We ran r²SCAN+rVV10 on K2GeI2Cl2 (I4/mmm) and found that its occupied I 5p band center relative to the valence band maximum is -1.98 eV, its electron occupation of the 3p subshell per chlorine atom is 5.5 and its occupied Cl 3p band center relative to the valence band maximum is -3.90 eV.
When NaCuIn2Se4 (I-4) is calculated with r²SCAN+rVV10, the occupied Se 4p band center relative to the valence band maximum is -2.79 eV.
When Li3Mn2US6 (C2/m) is calculated with r2SCAN, the occupied S 3p band center relative to the valence band maximum is -2.79 eV.
We ran r²SCAN+rVV10 on BaYAuSe3 (P21/m) and found that its occupied Se 4p band center relative to the valence band maximum is -2.68 eV.
We ran r2SCAN on MgSiAsP (Cc) and found that its occupied P 3p band center relative to the valence band maximum is -2.54 eV.
We ran r²SCAN+U on K2BaPuBr8 (P2/m) and found that its occupied Pu 5f band center relative to the valence band maximum is -2.51 eV, its electron occupation of the 4p subshell per bromine atom is 5.5 and its occupied Br 4p band center relative to the valence band maximum is -1.61 eV.
We ran r²SCAN+U on KBaUBr6 (P-31c) and found that its occupied U 5f band center relative to the valence band maximum is -0.08 eV, its electron occupation of the 4p subshell per bromine atom is 5.6 and its occupied Br 4p band center relative to the valence band maximum is -3.26 eV.
We ran r²SCAN+rVV10 on AlGeI (Cmcm) and found that its occupied I 5p band center relative to the valence band maximum is -4.12 eV.